Calculated properties

At the r2SCAN+U level, Sr2FeAuO6 (C2/m) shows a largest sphere-integrated spin magnetisation of 3.82 μ_B.
At the r²SCAN level, Ti8NiSb2 (C2/m) shows a largest sphere-integrated spin magnetisation of 0.68 μ_B.
According to r2SCAN+rVV10, K3Re2NCl10 (I4/mmm) has a largest sphere-integrated spin magnetisation of 0.78 μ_B.
According to r²SCAN, orthorhombic CaY5 (Amm2) has a largest sphere-integrated spin magnetisation of 0.40 μ_B.
At the r2SCAN+U level, tetragonal FeMg14O16Zn (P4/mmm) shows a largest sphere-integrated spin magnetisation of 3.43 μ_B.
According to r2SCAN+U, monoclinic F7KTi2 (P2/m) has a largest sphere-integrated spin magnetisation of 0.73 μ_B.
At the r2SCAN+U level, tetragonal CrO6SbSn (P4_2nm) shows a largest sphere-integrated spin magnetisation of 2.45 μ_B and an E(best non-AM order) − E(best AM order) of -1.3 meV per magnetic atom.
According to r²SCAN, orthorhombic Au5GaMn (Cmcm) has a largest sphere-integrated spin magnetisation of 4.26 μ_B, a splitting between spin-up and spin-down bands averaged over the top 1 eV of filled states of 0.091 eV, an average spin splitting within 1 eV above the conduction band minimum of 0.11 eV and an E(best non-AM order) − E(best AM order) of 13 meV per magnetic atom.